Calculated properties

tetragonal AmO2 (P4_2/mnm) by AM05+U (remark: doubtful: it includes the strain energy of another functional's geometry) -> energy relative to the fluorite phase 93.72 meV/atom